Computed values

trigonal Sc2HfN3 (P-3m1); r2SCAN; −ΔE for reaction with Mg(s) 0.00 eV per Mg atom; first-step mass gain due to Mg uptake 0.0 %